Computed values

With r2SCAN, we obtain for LaAcO2Te (I4mm, No. 107) (at 300 K) a median group velocity of heat-carrying phonons along the direction of highest thermal conductivity of 1.5 km/s and a median lifetime of heat-carrying phonons along the direction of highest thermal conductivity of 13 ps. With r2SCAN, we obtain for omega-Zr (P6/mmm, No. 191) (at 300 K) a median group velocity of heat-carrying phonons along the direction of highest thermal conductivity of 2.3 km/s and a median lifetime of heat-carrying phonons along the direction of highest thermal conductivity of 12 ps. Calculations on CuAsS2 (Pnma) (at 300 K) with r2SCAN+rVV10 yield a median group velocity of heat-carrying phonons along the direction of highest thermal conductivity of 1.7 km/s and a median lifetime of heat-carrying phonons along the direction of highest thermal conductivity of 12 ps. Calculations on BaGd2O4 (Pnma, No. 62) (at 600 K) with r2SCAN yield a median group velocity vg of the heat carriers in the most thermally resistive direction of 1.9 km/s and a median relaxation time τ of the heat carriers in the most thermally resistive direction of 9.7 ps. Calculations on Ca2PtO4 (Cmmm) (at 300 K) with r2SCAN yield a median group velocity of heat-carrying phonons along the direction of highest thermal conductivity of 3.3 km/s and a median lifetime of heat-carrying phonons along the direction of highest thermal conductivity of 16 ps. Calculations on BaB2C2 (I4/mcm) (at 300 K) with r2SCAN yield a median group velocity of heat-carrying phonons along the direction of highest thermal conductivity of 5.5 km/s and a median lifetime of heat-carrying phonons along the direction of highest thermal conductivity of 4.2 ps. Calculations on BaGaAlSe4 (P4/nbm) (at 300 K) with r2SCAN+rVV10 yield a median group velocity vg of the heat carriers in the most thermally resistive direction of 1.2 km/s and a median relaxation time τ of the heat carriers in the most thermally resistive direction of 16 ps. Calculations on SrVHTeO6 (P21/c, No. 14) (at 300 K) with r2SCAN yield a median group velocity of heat-carrying phonons along the direction of highest thermal conductivity of 1.8 km/s. Calculations on Ba2CaIn2P4 (C2/m, No. 12) (at 300 K) with r2SCAN+rVV10 yield a median group velocity of heat-carrying phonons along the direction of highest thermal conductivity of 1.6 km/s and a median lifetime of heat-carrying phonons along the direction of highest thermal conductivity of 9.9 ps. Calculations on Sr3CaMn2O5S2 (I-4m2) (at 300 K) with r2SCAN yield a median group velocity of heat-carrying phonons along the direction of highest thermal conductivity of 2.3 km/s and a median lifetime of heat-carrying phonons along the direction of highest thermal conductivity of 5.2 ps. With r2SCAN, we obtain for Rh2(SeO3)3 (P63/m, No. 176) (at 600 K) a median group velocity of heat-carrying phonons along the direction of highest thermal conductivity of 2.5 km/s and a median lifetime of heat-carrying phonons along the direction of highest thermal conductivity of 12 ps. Calculations on Ag2Mn(BO3)2 (R-3, No. 148) (at 600 K) with r2SCAN+U yield a median group velocity of heat-carrying phonons along the direction of highest thermal conductivity of 2.1 km/s and a median lifetime of heat-carrying phonons along the direction of highest thermal conductivity of 0.58 ps. With r2SCAN+U, we obtain for MnTaO4 (C2/m) (at 300 K) a median group velocity vg of the heat carriers in the most thermally resistive direction of 2.3 km/s and a median relaxation time τ of the heat carriers in the most thermally resistive direction of 11 ps. Calculations on CsScGeS3 (P21/m, No. 11) (at 300 K) with r2SCAN+rVV10 yield a median group velocity vg of the heat carriers in the most thermally resistive direction of 1.6 km/s and a median relaxation time τ of the heat carriers in the most thermally resistive direction of 23 ps. Calculations on BaMnTeO6 (P312) (at 300 K) with r2SCAN+U yield a median group velocity vg of the heat carriers in the most thermally resistive direction of 1.9 km/s and a median relaxation time τ of the heat carriers in the most thermally resistive direction of 16 ps. With r2SCAN+rVV10, we obtain for AuAsSe (Cm) (at 300 K) a median group velocity of heat-carrying phonons along the direction of highest thermal conductivity of 1.5 km/s and a median lifetime of heat-carrying phonons along the direction of highest thermal conductivity of 24 ps. With r2SCAN, we obtain for Bi5CuS8 (C2, No. 5) (at 300 K) a median group velocity of heat-carrying phonons along the direction of highest thermal conductivity of 1.3 km/s and a median lifetime of heat-carrying phonons along the direction of highest thermal conductivity of 9.8 ps. With r2SCAN, we obtain for Li3Ga(BO3)2 (P-1, No. 2) (at 600 K) a median group velocity vg of the heat carriers in the most thermally resistive direction of 1.9 km/s and a median relaxation time τ of the heat carriers in the most thermally resistive direction of 4.3 ps. With r2SCAN+rVV10, we obtain for BiTeCl (P63mc, No. 186) (at 300 K) a median group velocity vg of the heat carriers in the most thermally resistive direction of 0.83 km/s and a median relaxation time τ of the heat carriers in the most thermally resistive direction of 34 ps. Calculations on La2Br5 (P21/m, No. 11) (at 300 K) with r2SCAN+rVV10 yield a median group velocity of heat-carrying phonons along the direction of highest thermal conductivity of 1.3 km/s and a median lifetime of heat-carrying phonons along the direction of highest thermal conductivity of 9.9 ps. With r2SCAN, we obtain for Sr3Pt2O6 (C2/c, No. 15) (at 600 K) a median group velocity vg of the heat carriers in the most thermally resistive direction of 1.7 km/s and a median relaxation time τ of the heat carriers in the most thermally resistive direction of 6.2 ps. With r2SCAN, we obtain for monoclinic CuNb2O6 (P21/c) (at 300 K) a median group velocity vg of the heat carriers in the most thermally resistive direction of 1.7 km/s and a median relaxation time τ of the heat carriers in the most thermally resistive direction of 12 ps. Calculations on V2O3F (Amm2, No. 38) (at 600 K) with r2SCAN+U yield a median group velocity of heat-carrying phonons along the direction of highest thermal conductivity of 3.4 km/s and a median lifetime of heat-carrying phonons along the direction of highest thermal conductivity of 1.9 ps. With r2SCAN+rVV10, we obtain for Ca2SnI6 (P-31m, No. 162) (at 300 K) a median group velocity vg of the heat carriers in the most thermally resistive direction of 0.75 km/s and a median relaxation time τ of the heat carriers in the most thermally resistive direction of 15 ps.